Y2O2BrI in P4mm | SevenNet-l3i5+D3(BJ) (machine-learned potential) | cell volume: 133.1 Å³ | number of atoms in the cell: 6 | volume per atom: 22.19 Å³
rhombohedral Ni₂Co₂PtSi₁₀ in No. 160 | MACE-MPA-0 (machine-learned potential) | cell volume (hexagonal axes, Z = 3): 620.2 Å³
KCu2BS3 in Pnma | HSE06+D3 | cell volume: 505.4 Å³ | number of formula units Z: 4 | volume per atom: 18.05 Å³
trigonal In₄PAsSb₂ in No. 156 | r2SCAN | cell volume: 248.6 Å³ | number of formula units Z: 1
orthorhombic Pt₂YLa in No. 38 | HISS | cell volume: 190.3 Å³ | number of formula units Z: 2
monoclinic Hg₃CdO₄ in No. 6 | r2SCAN+D3(BJ) | cell volume: 122.4 Å³ | number of formula units Z: 1
tetragonal ZrHfC₂ in No. 123 | PET-MAD-S 1.6 (machine-learned potential) | cell volume: 51.33 Å³ | number of formula units Z: 1 | volume per atom: 12.83 Å³
tetragonal TiCu₂MgTe₄ in No. 121 | HSE06 | cell volume (16 atoms): 462.0 Å³